At the r2SCAN level, NiAu2Sn6 (P-3m1) shows a unit cell volume of 211.7 Å³ and a number of formula units Z of 1.

According to r2SCANh, B-type Sm₂O₃ has a unit cell volume of 446.7 Å³, a number of formula units Z of 6 and a volume per atom of 14.89 Å³.

According to r2SCAN, CsAuSc2S4 (P-3m1) has a unit cell volume of 195.1 Å³ and a number of formula units Z of 1.

According to PBEsol, Zr₆C₃O₂ (C2/m, #12) has a unit cell volume (22 atoms) of 295.5 Å³.

According to r2SCAN+D3(BJ), O1-NiO2 (P-3m1) has a unit cell volume of 29.26 Å³ and a number of atoms in the cell of 3.

At the r2SCAN level, CsGeI3 (R3m) shows a unit cell volume (hexagonal axes, Z = 3) of 670.3 Å³ and a volume per atom of 44.69 Å³.

According to r2SCAN+rVV10, Mg₂Zn₂Te₃Se (C2, #5) has a unit cell volume (16 atoms) of 463.2 Å³.

At the r2SCAN level, WMoCo₆ (P6̄m2, #187) shows a unit cell volume of 92.08 Å³ and a number of formula units Z of 1.

According to HSE06, Cd₂AlNO₂ (Cmc2₁, #36) has a unit cell volume (Z = 4) of 334.2 Å³.

According to LDA+SOC, cubic InP (F4̄3m, #216) has a unit cell volume (Z = 4) of 198.3 Å³.

At the r2SCAN level, Li₈O₂BrCl₃ (Amm2, #38) shows a unit cell volume (28 atoms) of 378.9 Å³.

According to MACE-MPA-0 (machine-learned potential), In₂BiSb (P4mm, #99) has a unit cell volume of 125.6 Å³, a number of atoms in the cell of 4 and a volume per atom of 31.41 Å³.